Calculated properties

trigonal Zn2Au2Ca3P4 [P-3m1]; r2SCAN; CIE 1976 lightness: 71; colour parameter a*: -4; colour coordinate b*: 0.00; metric chroma C*ab: 4
Nb2S [P4/nmm]; r²SCAN+rVV10; CIE 1976 lightness: 78; colour parameter a*: 2; colour coordinate b*: 3; metric chroma C*ab: 4
orthorhombic WVNb [Cmme]; r2SCAN; CIE 1976 lightness: 82; colour parameter a*: 1; colour coordinate b*: 4; metric chroma C*ab: 4
orthorhombic V2TaB [Cmcm]; r2SCAN; CIE 1976 lightness: 77; colour parameter a*: 1; colour coordinate b*: 1; metric chroma C*ab: 1
CoZnGe [P4/nmm]; r2SCAN; CIE 1976 lightness: 71; colour parameter a*: 2; colour coordinate b*: -7; metric chroma C*ab: 7
tetragonal CuRh5Sc2B2 [P4/mbm]; r2SCAN; CIE 1976 lightness: 78; colour parameter a*: 0.00
tetragonal GaZr5Sb2 [I4/mcm]; r2SCAN; CIE 1976 lightness: 73; colour parameter a*: 2; colour coordinate b*: 4; metric chroma C*ab: 4
MoCrCo2 [P4/mmm]; r2SCAN; CIE 1976 lightness: 83; colour parameter a*: 1; colour coordinate b*: -1; metric chroma C*ab: 1
trigonal NiTeSe [P3m1]; r²SCAN+rVV10; CIE 1976 lightness: 86; colour parameter a*: -4; colour coordinate b*: 8; metric chroma C*ab: 9
tetragonal InTi8 [I4/mmm]; r2SCAN; CIE 1976 lightness: 79; colour parameter a*: 0.00; colour coordinate b*: 5; metric chroma C*ab: 5
SrPd5As2 [Immm]; r2SCAN; CIE 1976 lightness: 75; colour parameter a*: 0.00; colour coordinate b*: 4; metric chroma C*ab: 4
tetragonal Ir6CrMo [P4/mmm]; r2SCAN; CIE 1976 lightness: 85; colour parameter a*: 0.00; colour coordinate b*: -1; metric chroma C*ab: 1
monoclinic La6As3PS2 [C2/m]; r²SCAN+rVV10; CIE 1976 lightness: 61; colour parameter a*: -2; colour coordinate b*: 0.00; metric chroma C*ab: 2
hexagonal RuTa3Hf2 [P6_3/mmc]; r2SCAN; CIE 1976 lightness: 83; colour parameter a*: -1; colour coordinate b*: 9; metric chroma C*ab: 9
hexagonal Ga3Mg6Ba2 [P-62m]; r2SCAN; CIE 1976 lightness: 76; colour parameter a*: 7; colour coordinate b*: -6; metric chroma C*ab: 9
tetragonal Ga2PtZr2 [P4/mbm]; r2SCAN; CIE 1976 lightness: 76; colour parameter a*: -1; colour coordinate b*: -1; metric chroma C*ab: 2
FeB-type hafnium monosilicide; r2SCAN; CIE 1976 lightness: 76; colour parameter a*: 2; colour coordinate b*: 6; metric chroma C*ab: 6
orthorhombic Pd3RuLa4 [Pmm2]; r2SCAN; CIE 1976 lightness: 77; colour parameter a*: 0.00; colour coordinate b*: 5; metric chroma C*ab: 5
tetragonal Bi3Pd4SrBa2 [P-4m2]; r²SCAN+rVV10; CIE 1976 lightness: 69; colour parameter a*: 5; colour coordinate b*: -4; metric chroma C*ab: 7
tetragonal SnAl2Pd9 [P4/mmm]; r2SCAN; CIE 1976 lightness: 84; colour parameter a*: -1; colour coordinate b*: 2; metric chroma C*ab: 2
hexagonal AlPtPd [P6_3/mmc]; r2SCAN; CIE 1976 lightness: 81; colour parameter a*: 0.00; colour coordinate b*: 4; metric chroma C*ab: 4
ZrTiMo [Imma]; r2SCAN; CIE 1976 lightness: 83; colour parameter a*: -3; colour coordinate b*: 1; metric chroma C*ab: 3
tetragonal Sn4GaAg3Sr2 [P-4m2]; r2SCAN; CIE 1976 lightness: 79; colour parameter a*: -1; colour coordinate b*: 4; metric chroma C*ab: 4
Mg2Pd3As2 [C2/m]; r2SCAN; CIE 1976 lightness: 75; colour parameter a*: -1; colour coordinate b*: 6; metric chroma C*ab: 6
cubic PdAgRb2F6 [Fm-3m]; r2SCAN; CIE 1976 lightness: 56; colour parameter a*: -23; colour coordinate b*: -13; metric chroma C*ab: 27
tetragonal In2Cu4Sr [I4/mcm]; r2SCAN; CIE 1976 lightness: 78; colour parameter a*: -4; colour coordinate b*: 0.00; metric chroma C*ab: 4
tetragonal Ga8PdMg2 [P4/mmm]; r2SCAN; CIE 1976 lightness: 92; colour parameter a*: -1; colour coordinate b*: 1; metric chroma C*ab: 2
Pd2Pt5Cu [I4/mmm]; r2SCAN; CIE 1976 lightness: 89; colour parameter a*: 0.00; colour coordinate b*: 4; metric chroma C*ab: 4
monoclinic Rh4SbAs3 [Pm]; r2SCAN; CIE 1976 lightness: 77; colour parameter a*: 0.00; colour coordinate b*: 3; metric chroma C*ab: 3
AuIn3Ga3Ge2 [P-62m]; r2SCAN; CIE 1976 lightness: 92; colour parameter a*: -1; colour coordinate b*: 0.00; metric chroma C*ab: 1
monoclinic Sc4AsTe2S [P2/m]; r2SCAN; CIE 1976 lightness: 63; colour parameter a*: 5; colour coordinate b*: 6; metric chroma C*ab: 8
PdPtAg [P3m1]; r2SCAN; CIE 1976 lightness: 85; colour parameter a*: 0.00; colour coordinate b*: 7; metric chroma C*ab: 7